Compound & Symmetry & Case & Method & Remark & Result \\
\hline
Au$_2$CuSn & Fm$\bar{3}$m & at 6 GPa & GGA-PBEsol & - & atomic volume 17 Å3/atom \\
TaMoRu₃Pt₃ & P6̄m2, No. 187 & Cu substituting for Pt, site fraction 1/9 & HSE06 & - & density of states N(E) averaged over approximately E$_F$ ± 0.4 eV 0.437 states/eV per atom \\
Ca$_3$Co$_4$Ge$_4$ & I$\bar{4}$3m & - & r²SCAN & - & EFG tensor eigenvalue V$_{zz}$ for Ca -5.78 ×10²¹ V/m²; EFG asymmetry (Ca) 0.00; modulus of the calcium nuclear quadrupole coupling e²Qq/h 5.71 MHz; highest NQR transition frequency for Ca 1.22 MHz; EFG tensor eigenvalue V$_{zz}$ for Co 0.58 ×10²¹ V/m²; EFG asymmetry (Co) 0.00 \\
TaNb$_6$MoC$_4$ & P3m1 & neutral niobium-on-molybdenum antisite, 48-atom cell, from the pure elements & GGA-PBEsol & - & E$_{form}$ -0.5 eV \\
ScNi2Al3 & P6/mmm & - & r²SCAN & - & unscreened free-carrier plasma energy ħω_p 3.90 eV; minimum Drude plasma frequency over polarization directions 3.50 eV; lowest volume plasmon energy E$_p$ 15.98 eV; solar absorptivity of the opaque material 41 %; light transmittance τ$_v$ of a 10 nm layer 33 %; hyperbolic bandwidth 0.00 eV \\
La$_2$PdGa$_7$ & P$\bar{4}$m2 & - & r²SCAN & - & distance between nearest gallium atoms 2.50 Å; distance between the nearest palladium and gallium atoms 2.55 Å; distance between the nearest lanthanum and gallium atoms 3.32 Å \\
Li$_2$CaTa$_2$O$_7$ & Cmcm & - & r²SCAN & - & calculated density 6.37 g/cm^3 \\
Y2CS & R-3m & (10-14) surface, ending in Y over CS & r²SCAN & - & calculated surface electronic gap 0.12 eV \\
Na$_8$GeAs$_4$ & Fd$\bar{3}$m & germanium vacancy & r²SCAN with HSE06 band edges & further charges may be stable & zero-phonon energy for hole capture at a centre of charge +1 0.39 eV; structural relaxation energy after a defect of charge +1 captures a hole 0.21 eV; average phonon energy for hole capture in charge state +1 20 meV; lower bound on the Huang–Rhys factor S for hole capture in charge state +1 10.4; classical hole capture barrier (q = +1) 0.04 eV \\
HfZrN & P3m1 & - & GGA-PBEsol & - & atomic volume 16 Å3/atom \\
(11$\bar{2}$)-oriented SrHf(AsO$_4$)$_2$ surface & C2/m & terminated by O over O and O & r²SCAN & - & E$_{surf}$ 0.7 J m-2 \\
Ca$_2$ScTaO$_6$ & P2$_1$/m & at 600 K & r²SCAN & - & 50% thermal conductivity accumulation frequency 76 cm-1; 90% thermal conductivity accumulation frequency 336 cm-1 \\
ZrSnGe$_2$O$_7$ & C2 & - & r²SCAN & - & average Bader charge of Zr 2.72 e; average Bader charge of Sn 1.53 e; average Bader charge of Ge 2.51 e; average Bader charge of O -1.32 e \\
Mg4GeSi & P4/mmm & holes & HSE06+SOC & - & absolute Seebeck coefficient S(T = 300 K) at doping level N = 1e+18 cm⁻³ 527 uV/K; absolute Seebeck coefficient S(T = 300 K) at doping level N = 1e+19 cm⁻³ 333 uV/K; absolute Seebeck coefficient S(T = 300 K) at doping level N = 1e+20 cm⁻³ 160 uV/K; absolute Seebeck coefficient S(T = 300 K) at doping level N = 1e+21 cm⁻³ 45 uV/K \\
AgZn$_2$BO$_4$ & I$\bar{4}$2m & - & PBEsol+U & - & electron effective mass m* 0.29 m_e \\
cubic BeS(110) covered by trigonal MgBr$_2$(0001) & - & - & r²SCAN+rVV10 with HSE06 band edges & - & valence band step from the substrate to the film -0.861 eV; conduction band step from the substrate to the film 0.521 eV \\